Calculated properties

According to r2SCAN+rVV10, CsK$_4$AgP$_2$ [P6$_3$/mmc] has a formation energy from the elements of -0.39 eV atom⁻¹.
According to DFT-LDA, Ga$_2$Al$_4$P$_5$As [P3m1] has a formation energy from the elements of -0.51 eV atom⁻¹.
At the r2SCAN+rVV10 level, AgScSe$_2$ [R3m] shows a formation energy from the elements of -1.26 eV atom⁻¹.
At the PET-OMAD-S (machine-learned potential) level, Ba3CaSe4 [Cmmm] shows a formation energy from the elements of -1.99 eV atom⁻¹.
According to DFT (r2SCAN), ScTlSe$_2$ [R$\bar{3}$m] has a formation energy from the elements of -1.46 eV atom⁻¹.
At the DFT (r2SCAN) level, La3Rh3Ga2 [Cmcm] shows a formation energy from the elements of -0.82 eV atom⁻¹.
According to MACE-MPA-0 (machine-learned potential), YAu$_2$AgGa$_2$ [P$\bar{3}$m1] has a formation energy from the elements of -0.52 eV atom⁻¹.
At the hybrid DFT (HSE06) level, Y5ScFe2O2 [Amm2] (remark: doubtful: the cell isn't fully relaxed) shows a formation energy from the elements of -1.16 eV atom⁻¹.
At the RPBE level, PbCu$_2$O$_2$ [C2/c] shows a formation energy from the elements of -0.61 eV atom⁻¹.
At the PET-OMat-S (machine-learned potential) level, NbCoRuSi$_2$ [I$\bar{4}$m2] shows a formation energy from the elements of -0.46 eV atom⁻¹.
According to r2SCAN+rVV10, Bi$_4$Sb$_3$Te [Pm] has a formation energy from the elements of -0.01 eV atom⁻¹.
According to r2SCAN+rVV10, GaHf$_2$Te$_4$ [C2/m] has a formation energy from the elements of -0.72 eV atom⁻¹.
At the DFT (r2SCAN) level, ScAu$_2$In [P4/mmm] shows a formation energy from the elements of -0.62 eV atom⁻¹.
According to PBE+D3, CsAg$_5$Te$_3$ [P4$_2$/mnm] has a formation energy from the elements of -0.25 eV atom⁻¹.
At the r2SCAN+rVV10 level, Cs$_2$PbBr$_4$ [C2/m] (remark: doubtful: it includes the strain energy of another functional's geometry) shows a formation energy from the elements of -1.81 eV atom⁻¹.
At the DFT (r2SCAN) level, Y2La2ON3 [Pm] shows a formation energy from the elements of -2.13 eV atom⁻¹.
At the r2SCAN+U level, NaCr(CO$_3$)(PO$_4$) [P2$_1$] shows a formation energy from the elements of -2.06 eV atom⁻¹.
At the r2SCAN+U level, Na3Cu2FeO6 [C2/m] shows a formation energy from the elements of -1.33 eV atom⁻¹.
At the r2SCAN+rVV10 level, CuAsS$_2$ [Pnma] shows a formation energy from the elements of -0.23 eV atom⁻¹.
According to r2SCAN+rVV10, Sr$_2$PtO$_3$ [Imm2] has a formation energy from the elements of -2.32 eV atom⁻¹.
According to DFT (r2SCAN), Rh3GeB [P4/mbm] has a formation energy from the elements of -0.40 eV atom⁻¹.
At the DFT (r2SCAN) level, Nb$_{14}$VSn [P4/mmm] shows a formation energy from the elements of -0.02 eV atom⁻¹.
At the r2SCAN+rVV10 level, GaI [I4/mmm] shows a formation energy from the elements of -0.25 eV atom⁻¹.
According to DFT (r2SCAN), Hf$_2$ZrCo$_2$Si$_3$ [Cmcm] has a formation energy from the elements of -0.83 eV atom⁻¹.